Simulation summary

When YbPtIn (space group P-62m) is calculated with r²SCAN, the energy above hull (E_hull) is 0.0 meV atom⁻¹, the E_coh is 4.40 eV per atom, the density of states at the Fermi level is 0.88 per eV per atom, the unrenormalised electronic heat capacity coefficient is 6.21 mJ/(mol K²), the ρ_calc is 12.36 g/cm3 and the formation energy with SOC is -1.032 eV per atom. When Mn₂NbGa (space group #225) is calculated with r²SCAN, the energy above hull (E_hull) is 51 meV atom⁻¹, the E_coh is 4.13 eV per atom, the density of states at the Fermi level is 0.59 per eV per atom, the unrenormalised electronic heat capacity coefficient is 5.56 mJ/(mol K²) and the ρ_calc is 7.55 g/cm3. We ran r2SCAN+rVV10 on Rb2Au2UTe4 (space group C2/m) and found that its energy above hull (E_hull) is 27 meV atom⁻¹, its E_coh is 3.66 eV per atom, its density of states at the Fermi level is 0.27 per eV per atom, its unrenormalised electronic heat capacity coefficient is 5.76 mJ/(mol K²), its ρ_calc is 7.10 g/cm3 and its formation energy with SOC is -0.840 eV per atom. We ran r²SCAN on Pr5Sn4 (space group Pnma) and found that its energy above hull (E_hull) is 3 meV atom⁻¹, its density of states at the Fermi level is 0.44 per eV per atom, its unrenormalised electronic heat capacity coefficient is 9.36 mJ/(mol K²), its ρ_calc is 6.77 g/cm3, its total magnetic moment without the 4f contribution is 0.63 μB per formula unit and its formation energy with SOC is -0.889 eV per atom. We ran r²SCAN on Zr₂TiAu (space group #40) and found that its energy above hull (E_hull) is 28 meV atom⁻¹, its E_coh is 5.22 eV per atom, its density of states at the Fermi level is 0.90 per eV per atom, its unrenormalised electronic heat capacity coefficient is 8.44 mJ/(mol K²), its ρ_calc is 9.08 g/cm3 and its formation energy with SOC is -0.383 eV per atom. When Ti3Ni2Rh2As4 (space group Pm) is calculated with r²SCAN, the energy above hull (E_hull) is 69 meV atom⁻¹, the E_coh is 4.93 eV per atom, the density of states at the Fermi level is 0.71 per eV per atom, the unrenormalised electronic heat capacity coefficient is 18.5 mJ/(mol K²) and the ρ_calc is 7.58 g/cm3. When Sc6Ni16Al7 (space group Fm-3m) is calculated with r²SCAN, the energy above hull (E_hull) is 0.0 meV atom⁻¹, the E_coh is 4.87 eV per atom, the density of states at the Fermi level is 0.75 per eV per atom, the unrenormalised electronic heat capacity coefficient is 51.0 mJ/(mol K²) and the ρ_calc is 5.91 g/cm3. We ran r2SCAN+U on CaScCr2O8 (space group I-4m2) and found that its energy above hull (E_hull) is 75 meV atom⁻¹, its density of states at the Fermi level is 0.15 per eV per atom, its unrenormalised electronic heat capacity coefficient is 4.1 mJ/(mol K²) and its ρ_calc is 3.54 g/cm3. We ran r²SCAN on La₂CSe (space group #166) and found that its energy above hull (E_hull) is 57 meV atom⁻¹, its E_coh is 5.73 eV per atom, its density of states at the Fermi level is 0.04 per eV per atom, its unrenormalised electronic heat capacity coefficient is 0.36 mJ/(mol K²) and its ρ_calc is 6.15 g/cm3. When TaVNi (space group Imma) is calculated with r²SCAN, the energy above hull (E_hull) is 50 meV atom⁻¹, the E_coh is 5.94 eV per atom, the density of states at the Fermi level is 1.10 per eV per atom, the unrenormalised electronic heat capacity coefficient is 7.77 mJ/(mol K²), the ρ_calc is 11.67 g/cm3 and the formation energy with SOC is -0.183 eV per atom. When Ni₅Ir₄Si₄ (space group #87) is calculated with r²SCAN, the energy above hull (E_hull) is 95 meV atom⁻¹, the E_coh is 5.86 eV per atom, the density of states at the Fermi level is 0.58 per eV per atom, the unrenormalised electronic heat capacity coefficient is 17.8 mJ/(mol K²), the ρ_calc is 12.54 g/cm3 and the formation energy with SOC is -0.432 eV per atom. When CrPd₆Cu₂ (space group #12) is calculated with r²SCAN, the energy above hull (E_hull) is 24 meV atom⁻¹, the E_coh is 4.09 eV per atom, the density of states at the Fermi level is 0.89 per eV per atom, the unrenormalised electronic heat capacity coefficient is 18.99 mJ/(mol K²) and the ρ_calc is 10.68 g/cm3.